Computed values

scandium monosilicide–silicon(110) interface; r2SCAN with HSE06 band edges (remark: this method failed a lab check: a barrier's change between two nitrides or other such compounds on Si or Ge); n-type Schottky barrier height: 0.433 eV; p-type Schottky barrier height: 0.686 eV
tetragonal Ra₂NpS₆ (P4₂/nmc, no. 137); r2SCAN+rVV10; magnetic moment per atom: 0.33 μB per atom
aluminate sodalite Cd₄Al₆O₁₂Te; r²SCAN (remark: signs depend on the cell's orientation); piezoelectric coefficient d14: 5.2 pC/N
rhombohedral LiBa₃NbO₆ (R3̄c, no. 167); r²SCAN; valence-band hole effective mass within the ab plane: 6.4 m_e; hole effective mass along the c axis: 2.6 m_e